When Co$_7$Al [No. 225] is calculated with PBEsol, the conventional cell volume (32 atoms) is 343.1 Å³.

We ran PBEsol on BaGa$_4$Si$_3$ [No. 123] and found that its cell volume is 159.0 Å³ and its number of atoms in the cell is 8.